Computed values

compound	symmetry	system	theory	remark	result
Pd3Se	Cmcm	-	r2SCAN meta-GGA	-	shear modulus 29.6 GPa; Young's modulus 81.7 GPa; Poisson ratio 0.38; density 9.93 g/cm³; hydrostatic bulk modulus 88.3 GPa; universal anisotropy index 2.3
Pb2ScNbO6 (PSN)	P21/c	-	r2SCAN meta-GGA	-	formation energy -2.5 eV/atom
C2NZr6	P-31m	Zr-site Nb (Nb_Zr), 1 out of 18	DFT (PBEsol)	-	substitution energy 0.5 eV
MnS (manganous sulfide)	P63/mmc	-	r2SCAN meta-GGA	-	net magnetic moment 0.0 μB/atom
Rh4Zr3	R-3	-	r2SCAN meta-GGA	-	elastic constant (C15) 12.4 GPa
interface between Ru2B3 and diamond(110)	-	-	r²SCAN with HSE06 band edges	this method failed its lab check	electron barrier 4.42 eV; hole barrier 0.87 eV
C49 titanium digermanide	-	-	Meep, on r²SCAN	-	contrast of the mask's dense lines 90.8 %; mask's difference in best focus between two pitches 11.4 nm
As4CdIn2Si	I-42m	-	r²SCAN+rVV10	-	mean phonon frequency (Cd) 99 cm-1; mean phonon frequency (In) 122 cm-1; mean phonon frequency (Si) 333 cm-1; mean phonon frequency (As) 175 cm-1
Pt8Re	I4/mmm	-	BEEF-vdW	-	lowest optical phonon at the zone centre (negative if imaginary) 77.26 cm⁻¹
CdF6Tl	R-3	-	r2SCAN meta-GGA	-	calculated band gap 0.0 eV
SnV2(PO4)3	C2	-	r²SCAN+U	-	energy above hull 54 meV/atom; density 3.56 g/cm³; formation energy with spin-orbit coupling -2.404 eV/atom
δ-Al3Pd2	P-3m1	-	TM	-	density of states within about 0.2 eV of the Fermi level 0.239 states/eV per atom